Calculated properties

With PBEsol+DMFT, we obtain for Co6Sn5Al (space group Cmmm) (+2.4% (010) biaxial strain) a maximum long-time d-shell magnetic moment in the paramagnetic phase of 0.398 Bohr magnetons, a largest instantaneous d-shell magnetic moment of 1.375 Bohr magnetons and a quasiparticle mass renormalization of 1.739.
With r2SCAN meta-GGA, we obtain for BaNd2MnS5 (space group I4/mcm) (T = 300 K) an a-axis lattice thermal conductivity of 1.3 W/mK, a b-direction phonon thermal conductivity kph of 1.3 W/mK and a c-axis lattice thermal conductivity of 1.2 W/mK.
With r2SCAN meta-GGA, we obtain for CoGaAsO (space group P4/nmm) a Co 3d orbital occupancy per atom of 7.9, a DOS-weighted average of E − EF over occupied Co 3d states of -1.79 eV, a Ga 4s orbital occupancy per atom of 0.9, a DOS-weighted average of E − EF over occupied Ga 4s states of -5.07 eV, a Ga 4p orbital occupancy per atom of 1.0 and a DOS-weighted average of E − EF over occupied Ga 4p states of -4.02 eV.
With GGA-PBEsol, we obtain for CaZn3SeTeS2 (space group Pmm2) a lowest zone-center optical phonon frequency (negative if imaginary) of 40.89 1/cm.
Calculations on Na2AcIrO6 (space group P21/c) with r2SCAN meta-GGA yield an absolute local spin moment on Ir including SOC of 0.64 Bohr magnetons.
With r2SCAN meta-GGA, we obtain for Ti4Ru3Ir (space group Pmmm) a Fermi-level DOS including spin-orbit effects of 0.36 per eV per atom and a cohesive energy Ec including the spin-orbit interaction of 6.27 eV per atom.
Calculations on ordered GaSb0.875P0.125 (space group F-43m) with GGA-PBEsol yield a highest Γ-point phonon frequency of the simulation cell of 290.9 1/cm and an energy of mixing ΔE_mix (reference states: GaP and GaSb, both in space group F-43m) of 30.02 meV atom⁻¹.
Calculations on CsRbTe (space group F-43m) with r2SCAN meta-GGA yield an electron band mass of 0.33 m_0.
With r2SCAN meta-GGA, we obtain for MnCo2B (space group Cm) a volume of 9.9 Å³ per atom.
Calculations on V7Ga (space group I4/mmm) with r2SCAN meta-GGA yield a Ga-site Vzz of 1.47 ×10²¹ V/m², an asymmetry parameter η of the Ga EFG tensor of 0.00, a magnitude of the Ga quadrupole coupling constant of 6.07 MHz and a frequency of the uppermost Ga NQR line of 3.03 MHz.
Calculations on CrNiP (space group Pnma) with r²SCAN + spin-orbit coupling yield an orbital magnetic moment of nickel with spins along the b axis of 0.003 Bohr magnetons and an orbital magnetic moment of nickel with spins along the a axis of 0.002 Bohr magnetons.
Calculations on Ba3ZnO4 (space group Pnma) with r2SCAN meta-GGA yield a volume of 17.8 Å³ per atom.
With r²SCAN+rVV10, we obtain for Ba2PdAuBi2 (space group P-6m2) a C_abs/V of a small sphere in water (400–700 nm) of 19 μm²/μm³ and a C_abs/V of a small sphere in water (700–1350 nm) of 5.3 μm²/μm³.
Calculations on In2Al2BAs4P (space group Cm) with r2SCAN meta-GGA yield an electron band mass of 0.38 m_0.
With r2SCAN meta-GGA, we obtain for EuBi2O4I (space group P4/mmm) a formation energy from the elements of -1.88 eV per atom.
Calculations on L12 Sc3In(100) surface (outermost layer ScIn, subsurface 2 Sc) with r2SCAN meta-GGA yield a WF of 3.44 eV.
With r2SCAN meta-GGA, we obtain for Cs2HfGe3O9 (space group P63/m) (at 300 K) a frequency at which the normalised accumulated lattice thermal conductivity for 100 nm crystallites reaches 50% of 45 1/cm and a frequency at which the normalised accumulated lattice thermal conductivity for 100 nm crystallites reaches 90% of 253 1/cm.
Calculations on C6H4ClN3O4 (space group P21) with r²SCAN+rVV10 yield a Cl-site Vzz of 36.9 ×10²¹ V/m², an asymmetry parameter η of the Cl EFG tensor of 0.12, a magnitude of the Cl quadrupole coupling constant of 72.8 MHz and a frequency of the uppermost Cl NQR line of 36.5 MHz.
Calculations on CaGeI4 (space group C2/m) with HSE06 hybrid DFT yield a calculated direct band gap of 3.15 eV, a calculated band gap including spin-orbit coupling of 2.90 eV and a calculated direct gap Eg,dir with spin-orbit coupling included of 3.00 eV.
With r2SCAN meta-GGA, we obtain for Cu15Al4Sn (space group P4/mmm) an imaginary part of the dielectric constant due to interband transitions at 0.5 eV of 58, an imaginary part of the dielectric constant due to interband transitions at 0.75 eV of 20, an imaginary part of the dielectric constant due to interband transitions at 1 eV of 7.2, an imaginary part of the dielectric constant due to interband transitions at 1.25 eV of 4.6, an imaginary part of the dielectric constant due to interband transitions at 1.5 eV of 4.4 and an imaginary part of the dielectric constant due to interband transitions at 2 eV of 6.8.
With SevenNet-0 (machine-learned potential), we obtain for Ni12MgSi3 (space group P4/mmm) a lowest zone-center optical phonon frequency (negative if imaginary) of 64.21 1/cm.
With r2SCAN meta-GGA, we obtain for Ag3AsS4 (space group Pmn21) a lowest zone-center optical phonon frequency (negative if imaginary) of 25.56 1/cm.
Calculations on RbCrN2 (space group Fd-3m) with GGA-PBEsol yield a bulk modulus B0 of 121 GPa.
With r2SCAN meta-GGA, we obtain for V_O (q = 0) (site 1 of 2) in Ba2AgB2O6 (space group C2/m) (cell size N_atoms = 66) a D(E) averaged from about 0.4 eV below to about 0.4 eV above EF of 0.116 states/eV per atom.
Calculations on Y8Mg2In (space group C2/m) with r2SCAN meta-GGA yield a single-crystal elastic constant C11 of 105 GPa, a single-crystal elastic constant C12 of 20.7 GPa, a single-crystal elastic constant C13 of 13.8 GPa, a single-crystal elastic constant C22 of 86.3 GPa, a single-crystal elastic constant C23 of 20.7 GPa and a single-crystal elastic constant C33 of 96.7 GPa.
Calculations on BaCo2O4 (space group Pmmn) with HSE06 hybrid DFT yield a calculated direct band gap of 3.94 eV and a calculated band gap including spin-orbit coupling of 3.71 eV.
Calculations on Ga4Al2PSb5 (space group P3m1) with PET-OMAD-S (machine-learned potential) yield a formation energy from the elements of -0.15 eV per atom.
Calculations on RbPbNpO6 (space group Imma) with r2SCAN meta-GGA yield a hull distance of 108 meV atom⁻¹, a crystal binding energy relative to isolated atoms of 4.75 eV per atom, a mass per unit volume of 6.25 g/cm3 and an E_form (SOC) of -1.990 eV per atom.
Calculations on Rh2TeO6 (space group P42/mnm) with r²SCAN shifted to the HSE06 gap yield a long-wavelength limit of the optical refractive index n∞ of 2.55, an ion-clamped dielectric constant of 6.49, a n at 589 nm of 2.70, a Δn (long-wavelength limit) of 0.221, a birefringence Δn at 589 nm of 0.307 and an optical absorption edge at 1 μm⁻¹ (direct transitions only) of 1.81 eV.
Calculations on NaIrIn3 (space group Cmmm) with r2SCAN meta-GGA yield an unscreened free-carrier plasma energy ħω_p of 3.99 eV, a minimum unscreened plasma energy over polarizations of 3.27 eV, a first (lowest) plasmon energy of 12.37 eV, a solar energy absorption of an opaque layer of 42 %, a luminous transmittance T_lum for a 10 nm thin film of 23 % and a width of the energy range where the principal components of Re ε differ in sign of 0.00 eV.
Calculations on FePt3 (space group I4/mmm) with mBEEF yield a calculated VBM–CBM gap of 0.00 eV.
With r2SCAN meta-GGA, we obtain for Ru2SiS4 (space group Fd-3m) a calculated VBM–CBM gap of 0.00 eV.